With Boltzmann equation in r²SCAN+rVV10, with P's mass set to 74.9, we obtain for chalcopyrite CdSnP2 (temperature: 300, mass of: P, mass: 74.9) a share of the lattice thermal conductivity that is tunnelling between modes at 300 K by the Boltzmann equation in r2SCAN, with one element's mass changed of 1.02 %, a share of the heat-carrying phonons' scattering that is by four-phonon collisions at 300 K by the Boltzmann equation in r2SCAN, with one element's mass changed of 14.0 %, a free path beyond which half of the heat is carried at 300 K by the Boltzmann equation in r2SCAN, with one element's mass changed of 323.7 nm, a lattice thermal conductivity along a at 300 K by the Boltzmann equation in r2SCAN, with one element's mass changed of 12.36 W/(m K), a lattice thermal conductivity along b at 300 K by the Boltzmann equation in r2SCAN, with one element's mass changed of 12.36 W/(m K) and a lattice thermal conductivity along c at 300 K by the Boltzmann equation in r2SCAN, with one element's mass changed of 12.60 W/(m K).